Calculated properties

When hexagonal CsUS₃ [P6₃/mmc] is calculated with r²SCAN+rVV10, the magnitude of ms(U) with SOC is 1.05 Bohr magnetons.
When rhombohedral K₄CaPu₃O₈ [R3̄m] is calculated with r²SCAN+U, the magnitude of ms(Pu) with SOC is 3.99 Bohr magnetons and the total spin moment (SOC included) is 13.55 μB per formula unit.
We ran r2SCAN on monoclinic Fe₃Ir₈ [C2/m] and found that its magnitude of ms(Fe) with SOC is 3.13 Bohr magnetons and its total spin moment (SOC included) is 3.20 μB per formula unit.
We ran r²SCAN+rVV10 on KNaPuBr6 [P-31c] and found that its magnitude of ms(Pu) with SOC is 3.81 Bohr magnetons and its total spin moment (SOC included) is 3.86 μB per formula unit.
When orthorhombic Pb₂BiIrO₈ [Cmmm] is calculated with r2SCAN, the magnitude of ms(Ir) with SOC is 0.49 Bohr magnetons.
When triclinic LiWF₆ [P1̄] is calculated with r²SCAN+U, the magnitude of ms(W) with SOC is 0.42 Bohr magnetons and the total spin moment (SOC included) is 0.95 μB per formula unit.
When FrFe2Cl8 [C2/m] is calculated with r²SCAN+U+rVV10, the magnitude of ms(Fe) with SOC is 3.79 Bohr magnetons.
When monoclinic YPuI₄ [P2/m] is calculated with r²SCAN+rVV10, the magnitude of ms(Y) with SOC is 0.27 Bohr magnetons, the magnitude of ms(Pu) with SOC is 5.30 Bohr magnetons and the total spin moment (SOC included) is 6.60 μB per formula unit.
We ran r²SCAN+U on trigonal K₃NiOs₂O₉ [P3̄m1] and found that its magnitude of ms(Ni) with SOC is 1.75 Bohr magnetons and its magnitude of ms(Os) with SOC is 0.23 Bohr magnetons.
We ran r2SCAN on trigonal Hf₂CoCu₃Al₂ [P3m1] and found that its magnitude of ms(Co) with SOC is 1.10 Bohr magnetons.
We ran r2SCAN on TlSr2RuO6 [C2/m] and found that its magnitude of ms(Ru) with SOC is 1.58 Bohr magnetons.
We ran r²SCAN+U+rVV10 on trigonal TlScVCl₆ [P3̄1c] and found that its magnitude of ms(V) with SOC is 2.48 Bohr magnetons.